Computed values

Fe6Zn (10-17) (R-3m); r²SCAN; work function: 4.79 eV
TaNb2Ge2 (100) (P4/mbm), 3.4 Å thick; HSEsol; work function: 4.37 eV
Mg5Pd2 (0001) (P63/mmc), top layer half a plane of Mg, then 3 Mg; r²SCAN; work function: 3.37 eV
Sc3N2 (01-15) (R-3m); r²SCAN; work function: 2.78 eV
Ba2Sr3Pd (010) (Immm), 11.9 Å thick; rev-vdW-DF2; work function: 2.49 eV
Sc4GeSe2 (130) (Cmcm); r²SCAN; work function: 3.45 eV
Ca2PdZn2 (Immm), (101) surface, ending in half a plane of Zn over Ca; r²SCAN; work function: 3.33 eV
mu-Ta7Fe6 (01-12), top layer Ta, then Ta and Fe; r²SCAN; work function: 3.74 eV